First-principles data

tetragonal GaInZn2Sr (space group #107) was studied in PET-OMat-S (machine-learned potential), where its cell volume V (10 atoms) equals 229.6 Å³ and its volume per atom equals 22.96 Å³. rhombohedral NbZr2Hf2N5 (space group #160) was studied in DFT-PBE, where its cell volume V (hexagonal axes, Z = 3) equals 351.4 Å³. cubic Nb (space group #227) was studied in AM05, where its cell volume V (24 atoms) equals 443.0 Å³. Within SevenNet-0 (machine-learned potential), orthorhombic Ag5Cl3Br2 (space group #71) is found to have a cell volume V (20 atoms) of 468.4 Å³.